HISS run on orthorhombic NbScO4 (Pnc2) finished: volume of the unit cell (Z = 2) = 137.8 Å³
r²SCAN run on ReB2-type RuB2 (P63/mmc) finished: cell volume V (Z = 2) = 53.32 Å³
SevenNet-0 (machine-learned potential) run on rhombohedral CuGeAsS (R3m) finished: unit-cell volume (hexagonal axes) = 246.0 Å³, number of atoms in the cell = 12, volume per atom = 20.50 Å³
PET-OMAD-S (machine-learned potential) run on Ti8GaC4 (I4/m) finished: conventional cell volume = 337.8 Å³, number of atoms in the cell = 26
GGA-PBEsol run on NiAs-type MoN (P6_3/mmc) finished: unit cell volume (Z = 2) = 39.11 Å³
GFN1-xTB (tight binding) run on cubic ordered Sn0.375Si0.125Ge0.5 (P-43m) finished: volume of the conventional unit cell (8 atoms) = 213.3 Å³
MS2 run on NiSO4·H2O (C2/c) finished: volume of the unit cell = 343.8 Å³, number of atoms in the cell = 36
PET-OMat-S (machine-learned potential) run on hexagonal ScLa7 (P-6m2) finished: cell volume = 286.1 Å³, number of atoms in the cell = 8
rev-vdW-DF2 run on rhombohedral Mn2P2S3Se3 (R3) finished: conventional cell volume (hexagonal axes) = 640.9 Å³, number of formula units Z = 3
MS2 run on triclinic Rb2In2Te6O16 (P-1) finished: volume of the conventional unit cell = 458.6 Å³, number of formula units Z = 1
r²SCAN run on monoclinic In4SeS3 (Pm) (remark: doubtful: it relaxed to a cell whose proportions differ from the given one's by over 8%) finished: unit-cell volume = 204.8 Å³, number of formula units Z = 1
BEEF-vdW run on ZnPt5 (C2/m) finished: volume of the unit cell (12 atoms) = 187.8 Å³
HSE run on Ca3Ga2Ge4O14 (C2) finished: cell volume V = 565.3 Å³, number of formula units Z = 2, volume per atom = 12.29 Å³
r2SCAN+rVV10 run on Ca2PaPuAs4 (P2/m) finished: volume of the conventional unit cell = 206.9 Å³, number of atoms in the cell = 8
r²SCAN run on La4Ti2N4TeS3 (Amm2) finished: unit cell volume = 532.6 Å³, number of formula units Z = 2
PET-OMat-S (machine-learned potential) run on orthorhombic Pt6TaTi5 (Cmmm) finished: cell volume V = 376.1 Å³, number of formula units Z = 2
r²SCAN run on tetragonal HgLi2SiO4 (I-42m) finished: unit cell volume = 177.3 Å³, number of formula units Z = 2
GGA-PBEsol run on hexagonal CuRu5 (P-6m2) finished: conventional cell volume = 78.85 Å³, number of atoms in the cell = 6, volume per atom = 13.14 Å³
r²SCAN run on trigonal MgSr2H6 (P-3m1) finished: unit cell volume (Z = 1) = 108.5 Å³
MACE-MPA-0 (machine-learned potential) run on zinc-blende TaN (F-43m) finished: cell volume V (8 atoms) = 100.9 Å³
HSE run on orthorhombic TaO5As (Pnma) finished: cell volume V (Z = 4) = 441.0 Å³
PET-OMAD-S+D3(BJ) (machine-learned potential) run on tetragonal AlAgSi2N4 (I-4) finished: unit-cell volume = 165.5 Å³, number of atoms in the cell = 16
MACE-MPA-0 (machine-learned potential) run on cubic GeAs3 (Im-3m) finished: unit cell volume = 161.5 Å³, number of atoms in the cell = 8
r2SCAN+D3(BJ) run on rhombohedral In2CdS4 (R3m) finished: cell volume (hexagonal axes, 21 atoms) = 507.8 Å³
MACE-MPA-0 (machine-learned potential) run on orthorhombic MoW (Cmme) finished: cell volume V = 126.9 Å³, number of formula units Z = 4, volume per atom = 15.86 Å³
r2SCAN+rVV10 run on tetragonal GdOBr (P4/nmm) finished: volume of the unit cell = 122.1 Å³, number of atoms in the cell = 6, volume per atom = 20.35 Å³
r²SCAN run on NiAs-type VP finished: unit-cell volume = 55.96 Å³, number of formula units Z = 2, volume per atom = 13.99 Å³
r²SCAN run on orthorhombic Zn6Cu5Pd (Cmmm) finished: cell volume V = 305.9 Å³, number of formula units Z = 2
MACE-MPA-0 (machine-learned potential) run on monoclinic Al3Cu6Sr2Ba (C2/m) finished: cell volume (24 atoms) = 537.7 Å³, volume per atom = 22.40 Å³
rSCAN run on tetragonal LiBSe2 (I-42d) finished: cell volume V (Z = 4) = 283.7 Å³
r²SCAN run on monoclinic Al2Ti (P2_1/m) finished: volume of the unit cell (6 atoms) = 95.81 Å³, volume per atom = 15.97 Å³
GGA-PBE run on trigonal Al3P2As (P3m1) finished: unit cell volume = 130.6 Å³, number of atoms in the cell = 6